DFT results

VZr₂Se₅S (space group Cm) | PBEsol+DMFT | electronic heat capacity coefficient 42.147 mJ/(mol K²)
ScMg2CBi (space group P4/mmm) | r²SCAN | distance to the convex hull 2 meV/atom | cohesive energy 3.88 eV per atom | D(E_F) 0.09 per eV per atom | unenhanced Sommerfeld coefficient γ 1.10 mJ/(mol K²) | density 5.71 g cm⁻³ | ΔH_f (incl. SOC) -0.393 eV per atom
Y2Fe4Co13 (space group R3m) | r²SCAN | distance to the convex hull 62 meV/atom | cohesive energy 4.74 eV per atom | D(E_F) 0.76 per eV per atom | unenhanced Sommerfeld coefficient γ 34.0 mJ/(mol K²) | density 7.92 g cm⁻³
La₂Rh₃PdP₄ (space group P4̄m2) | r²SCAN | distance to the convex hull 21 meV/atom | cohesive energy 5.38 eV per atom | D(E_F) 0.48 per eV per atom | unenhanced Sommerfeld coefficient γ 11.3 mJ/(mol K²) | density 7.87 g cm⁻³
AuAl with 6/12 of the Al sublattice occupied by Ga | r²SCAN | volume change relative to the constituent elements -0.324 % | enthalpy of formation -0.312 eV/atom | energy relative to competing phases -0.00078 eV/atom
SbOF3 (space group P212121) | r²SCAN | entropy of lattice vibrations at 50 K 10.0 J/(mol K) | entropy of lattice vibrations at 100 K 33.0 J/(mol K) | entropy of lattice vibrations at 200 K 78.0 J/(mol K) | entropy of lattice vibrations at 298 K 114.0 J/(mol K) | entropy of lattice vibrations at 600 K 189.5 J/(mol K) | entropy of lattice vibrations at 1000 K 250.5 J/(mol K)
VFeRuSi (space group F4̄3m) | r²SCAN | distance to the convex hull 38 meV/atom | cohesive energy 5.54 eV per atom | D(E_F) 0.50 per eV per atom | unenhanced Sommerfeld coefficient γ 4.72 mJ/(mol K²) | density 8.04 g cm⁻³
Ti₃AlN (space group Pm3̄m), +1.2% uniaxial strain along [001] | PBEsol+DMFT | electronic heat capacity coefficient 12.310 mJ/(mol K²)
NaBaSc(BO3)2 (space group R-3) | r²SCAN | entropy of lattice vibrations at 50 K 21 J/(mol K) | entropy of lattice vibrations at 100 K 64 J/(mol K) | entropy of lattice vibrations at 200 K 148 J/(mol K) | entropy of lattice vibrations at 298 K 217 J/(mol K) | entropy of lattice vibrations at 600 K 366 J/(mol K) | entropy of lattice vibrations at 1000 K 494 J/(mol K)
SrMnGa₂O₆ (space group C2/c) | PET-OMat, harmonic, on a structure that the potential relaxed and DFT didn't | upper-to-lower edge frequency ratio of the lowest phonon band gap (machine-learning potential, 1 if no gap) 1.04 | MLIP zero-point energy E_ZPE 65.0 meV/atom | vibrational contribution to the entropy at T = 298 K (ML potential) 200 J/(mol K)
Ti₅N₇ (space group P4/mmm) | r2SCAN, harmonic | r2SCAN ratio of the top to the bottom of the first phonon gap (1 if gapless) 1.07 | r2SCAN zero-point vibrational energy 77.9 meV/atom | r2SCAN phonon entropy S_ph(298 K) 190 J/(mol K)
MgPd₃B (space group C2) | r²SCAN | distance to the convex hull 56 meV/atom | cohesive energy 4.52 eV per atom | D(E_F) 0.23 per eV per atom | unenhanced Sommerfeld coefficient γ 2.70 mJ/(mol K²) | density 8.48 g cm⁻³